DFT results

Compound & Space group & Case & Functional & Remark & Result \\
\hline
Sr$_{2}$Mg$_{2}$As$_{3}$ & C2/m & - & r2SCAN+rVV10 & - & bulk over shear modulus 1.41; longitudinal sound speed 4.87 km/s; transverse sound speed 2.94 km/s; mean sound speed 3.25 km/s; Debye temperature 328 K; minimum lattice thermal conductivity 0.69 W/(m K) \\
hexagonal BaHfSi3O9 & P-6c2 & silicon vacancy & HSE06 & - & transition level above valence band (+2/0) 1.52 eV; transition level below conduction band (+2/0) 4.95 eV; transition level above valence band (0/-1) 2.50 eV; transition level below conduction band (0/-1) 3.97 eV; transition level above valence band (-1/-2) 3.08 eV; transition level below conduction band (-1/-2) 3.40 eV \\
Cu$_{2}$HgSiTe$_{4}$(001) contacted by Al(100) & - & - & r2SCAN+rVV10 with HSE06 band edges & this method failed a lab check: a barrier's change between two metals on one substrate & electron barrier 0.0890 eV; hole barrier 0.604 eV \\
MgSnN2 & I-42d & O on N's site, in equilibrium with the phases into which the crystal would decompose & r2SCAN with HSE06 band edges & - & formation energy with Fermi level at valence band top (charge 0) 1.66 eV \\
MgIn$_{2}$HfO$_{6}$ & R3 & uniaxial [11$\bar{2}$0] strain of -4.5% & PBEsol & - & lowest optical phonon at the zone centre (negative if imaginary) 116.5 cm⁻¹ \\
TlPt$_{2}$S$_{3}$ & P$\bar{3}$m1 & - & r2SCAN + spin-orbit coupling & The undoped crystal's own electrons and holes change the coefficient by 10 μV/K or more up to 10¹⁹ per cm³ at 900 K, and the second set's often at heavier doping and lower temperature too. Those values hang on the gap, and on giving electrons and holes the same relaxation time. r2SCAN usually makes a gap too narrow. HSE06 gives these bands a gap of 1.51 eV & undoped Seebeck coefficient with scattering by density of states (600 K) -114 μV/K; undoped Seebeck coefficient with scattering by density of states (900 K) -182 μV/K \\
AgAu$_{2}$Zn$_{3}$ & Cmmm & - & r²SCAN & - & plasma frequency 8.08 eV; rms Fermi velocity 13.3 ×10⁵ m/s; resistivity times mean free path 10.5 ×10⁻¹⁶ Ω m²; lowest plasma frequency 7.49 eV; highest plasma frequency 8.62 eV; resistivity times mean free path along best axis 9.45 ×10⁻¹⁶ Ω m² \\
BiPdSbO$_{6}$ & P$\bar{3}$1c & - & r²SCAN & - & mean Bader charge (Bi) 2.13 e; mean Bader charge (Pd) 1.52 e; mean Bader charge (Sb) 3.02 e; mean Bader charge (O) -1.11 e \\
Sc$_{2}$PdB$_{6}$ & Pbam & - & r²SCAN & - & interband ε2 (3 eV) 12; interband ε2 (5 eV) 7.5 \\
(100) MnNiCu$_{2}$ surface & I$\bar{4}$m2 & thickness t = 3.6 Å & PBEsol & - & surface energy 2.10 J/m² \\
SrIn$_{2}$Ge$_{2}$ & P$\bar{3}$m1 & - & r²SCAN & metallic, and in good metals electrons carry most of the heat & bulk over shear modulus 1.64; longitudinal sound speed 3.91 km/s; transverse sound speed 2.27 km/s; mean sound speed 2.51 km/s; Debye temperature 250 K; minimum lattice thermal conductivity 0.52 W/(m K) \\
Al$_{4}$SnTe$_{7}$ & Pmn2$_{1}$ & - & r2SCAN+rVV10 & - & nearest neighbours (Al–Te) 2.56 Å; nearest neighbours (Sn–Te) 2.96 Å \\
Na$_{2}$PbI$_{4}$ & Cmmm & - & r²SCAN & - & lattice constant a 9.139 Å; lattice constant b 13.03 Å; lattice constant c 4.599 Å \\
Sc$_{2}$Ga$_{2}$AlN$_{5}$ & R3m & - & MACE-MPA-0 (machine-learned potential) & - & lowest optical phonon at the zone centre (negative if imaginary) 79.21 cm⁻¹ \\
HfSn$_{4}$SSe$_{9}$ & - & point defect Cl$_{\mathrm{Se}}$ (site 2 of 9) in a sheet, 1 in every 18 substituted & r2SCAN+rVV10 & doubtful & net spin moment of the cell 0.024 μB; largest spin moment on one atom 0.002 μB \\
YIrO3 & R-3 & - & HSE06 & - & volume 12.5 Å³ per atom \\
Sc$_{4}$SiAsS$_{2}$ & P2/m & - & r²SCAN & - & volume 19.2 Å³ per atom \\
BrF5 & Cmc21 & - & rVV10 & doubtful: it relaxed to a cell whose proportions differ from the given one's by over 8% & lowest optical phonon at the zone centre (negative if imaginary) -38.33 cm⁻¹ \\
La$_{2}$CuAl$_{6}$Si$_{4}$ & R$\bar{3}$m & - & PBEsol & - & energy of formation -0.37 eV per atom \\
film of FeB(001) on AlInP$_{2}$(001) [zincblende (100)] & - & - & r2SCAN+rVV10 & this method failed a lab check: work of separation & work of separation 1.68 J/m² \\
Ti$_{5}$Rh$_{6}$Ga & Immm & - & r²SCAN & - & volume 14.5 Å³ per atom \\
GdGaO$_{3}$(110)/ZnPtF$_{6}$(01$\bar{1}$2) & - & - & r2SCAN+rVV10 with HSE06 band edges & 4f levels left out & valence offset (film less substrate) 0.28 eV; conduction offset (film less substrate) 1.83 eV \\
Sr$_{2}$Mo$_{0.75}$Ru$_{0.25}$O$_{4}$ & I4/mmm & disordered solid solution & r2SCAN+U & One of its two starts of the spins gave no result, and may have been far lower, so its energies are only upper limits & mean sizes of spin moments in atomic spheres (Mo) 0.89 μB; mean sizes of spin moments in atomic spheres (Ru) 0.63 μB \\
SrCo(PO$_{4}$)$_{2}$ & R$\bar{3}$ & - & r2SCAN+U & - & electron mass (in the ab plane) 12 m_e \\
Ca$_{2}$CuAl$_{3}$ & P6$_{3}$/mmc & - & r²SCAN & - & resistivity times mean free path along worst axis 26.0 ×10⁻¹⁶ Ω m² \\
Sc$_{6}$Ni$_{5}$Zn & Cmmm & - & r²SCAN & - & absorption of a small sphere in water (400 to 700 nm) 20 μm²/μm³; absorption of a small sphere in water (700 to 1350 nm) 10 μm²/μm³ \\
AgBi2Se3Cl & P21/m & - & r2SCAN+rVV10 shifted to the HSE06 gap & - & refractive index at 589 nm (at 51° from a) 4.00; refractive index at 589 nm (along b) 4.74; refractive index at 589 nm (at 37° from c) 5.30 \\
Na$_{2}$CuPt$_{2}$O$_{6}$ & C2/m & - & r2SCAN+U & - & energy above hull 0.0 meV/atom; density 7.50 g/cm³; formation energy with spin-orbit coupling -1.152 eV/atom \\
Sr$_{2}$NpZrS$_{6}$ & P2$_{1}$/c & - & r2SCAN+rVV10 shifted to the HSE06 gap & - & refractive index at 589 nm (at 7° from a) 2.68; refractive index at 589 nm (nearly perpendicular to the ab plane) 2.72; refractive index at 589 nm (along b) 2.74 \\
SrNiF6 & R-3m & Ni vacancy, in the growth that favours it most & r2SCAN with HSE06 band edges & further charges may be stable & formation energy with Fermi level at valence band top (charge +1) 4.37 eV; formation energy with Fermi level at valence band top (charge 0) 6.20 eV; formation energy with Fermi level at valence band top (charge -1) 8.76 eV; formation energy with Fermi level at valence band top (charge -2) 11.66 eV; formation energy with Fermi level at valence band top (charge -3) 15.53 eV; formation energy with Fermi level at valence band top (charge -4) 19.39 eV \\
Bi$_{2}$Ge$_{2}$Se$_{5}$ & P$\bar{3}$m1 & - & r2SCAN+rVV10 & - & bulk over shear modulus 1.54; longitudinal sound speed 3.32 km/s; transverse sound speed 1.96 km/s; mean sound speed 2.17 km/s; Debye temperature 219 K; minimum lattice thermal conductivity 0.46 W/(m K) \\
Ca3GaN3 & Cmcm & - & r²SCAN & without LO-TO splitting & top optical phonon 653 cm⁻¹ \\